Compound  Symmetry  System  Theory  Surface IP (DD-RSH-CAM) [eV]  Surface DD-RSH-CAM electron affinity [eV]
HgCd2F6  Immm  (101) surface  DD-RSH-CAM, with the vacuum from r2SCAN+rVV10  11.09  4.13